First-principles data

| compound | space group | method | result |
|---|---|---|---|
| trigonal Zn2PI | P3m1 | LDA | unit cell volume (4 atoms) 94.75 Å³ |
| monoclinic In2SbTe2 | C2/m | r2SCAN+rVV10 | unit cell volume 648.0 Å³; number of atoms in the cell 20 |